{"compound": "BaCa₂RhO₅", "space_group": "Immm", "method": "r²SCAN+SOC", "m_orb(Rh) for M ∥ c [μB]": 0.050, "Rh orbital moment for magnetization along the b axis [μB]": 0.047}
{"compound": "Pd7Pt4Cu", "space_group": "P-3m1", "method": "r²SCAN+SOC", "m_orb(Cu) for M ∥ c [μB]": 0.001, "Cu orbital moment for magnetization along the a axis [μB]": 0.003}
{"compound": "MnCoAl₂", "space_group": "P4/mmm", "method": "r²SCAN+SOC", "Co orbital moment for magnetization along the a axis [μB]": 0.033}
{"compound": "Cs₂CrH₅", "space_group": "P4/mmm", "method": "r²SCAN+SOC", "Cr orbital moment for magnetization along the a axis [μB]": -0.024}
{"compound": "Sc₃Co₂In₃", "space_group": "Immm", "method": "r²SCAN+SOC", "Co orbital moment for magnetization along the b axis [μB]": 0.069, "Co orbital moment for magnetization along the a axis [μB]": 0.061}
{"compound": "CuZnCr₄Se₈", "space_group": "F4̄3m", "method": "r²SCAN+SOC", "Cu orbital moment for magnetization along the a axis [μB]": 0.006, "Cr orbital moment for magnetization along the a axis [μB]": -0.008}
{"compound": "MoCo₂Zn₂", "space_group": "Cmmm", "method": "r²SCAN+SOC", "orbital magnetic moment of cobalt with spins along [1 4̄ 0] [μB]": 0.067, "orbital magnetic moment of cobalt with spins along [1 0.01 0] [μB]": 0.067}
{"compound": "CoNi", "space_group": "P3̄m1", "method": "r²SCAN+SOC", "m_orb(Co) for M ∥ c [μB]": 0.069, "m_orb(Ni) for M ∥ c [μB]": 0.044, "Co orbital moment for magnetization along the a axis [μB]": 0.068, "Ni orbital moment for magnetization along the a axis [μB]": 0.045}
{"compound": "Ti₂V₃Al₂", "space_group": "C2/m", "method": "r²SCAN+SOC", "Ti orbital moment for magnetization along the b axis [μB]": -0.004}
{"compound": "Sr₃CaMn₂O₅S₂", "space_group": "I4̄m2", "method": "r²SCAN+SOC", "m_orb(Mn) for M ∥ c [μB]": -0.025}
{"compound": "Mn₂CoRu", "space_group": "Imm2", "method": "r²SCAN+SOC", "Co orbital moment for magnetization along the a axis [μB]": 0.053, "Ru orbital moment for magnetization along the a axis [μB]": 0.038, "Co orbital moment for magnetization along the b axis [μB]": 0.055}
{"compound": "Y2Co2Te", "space_group": "P63/mmc", "method": "r²SCAN+SOC", "m_orb(Y) for M ∥ c [μB]": -0.002, "m_orb(Co) for M ∥ c [μB]": 0.063, "Y orbital moment for magnetization along the a axis [μB]": -0.002, "Co orbital moment for magnetization along the a axis [μB]": 0.064}